DFT results

CuAu-ordered AlAs2Ga by SCAN -> unit cell volume (4 atoms) 91.04 Å³
Ba2HfO6Zr (P4/mmm, No. 123) by GGA-PBEsol -> unit cell volume 145.4 Å³, number of formula units Z 1, volume per atom 14.54 Å³
Sn2OH2 (C2/m) by rev-vdW-DF2 -> unit cell volume 338.5 Å³, number of formula units Z 4, volume per atom 16.93 Å³
C14 Mn2Nb by revPBE -> unit cell volume (Z = 4) 162.1 Å³, volume per atom 13.51 Å³